r2SCAN gives Ba2Zn3Si4 (space group C2/m) (remark: metallic, and in good metals electrons carry most of the heat) a bulk-to-shear modulus ratio of 1.51, a longitudinal sound velocity of 4.81 km s⁻¹, a speed of sound (transverse waves) of 2.85 km s⁻¹, an average acoustic velocity of 3.16 km s⁻¹, a Debye temperature of 338 K and a κ_min of 0.76 W m⁻¹ K⁻¹.